First-principles data

Task: estimate the r2SCAN+rVV10 result for ordered Ba2.5Sr0.5As2 in Immm.
Answer: interband transition threshold 0.99 eV, fraction of incident sunlight absorbed by an opaque specimen 70 %, daylight transmittance of a 10 nm film 47 %, hyperbolic bandwidth 0.00 eV and interband ε2 averaged over 800–2500 nm 1.1

Task: estimate the HSE06 result for cadmium orthosilicate in Pbam.
Answer: calculated E_gap 2.6 eV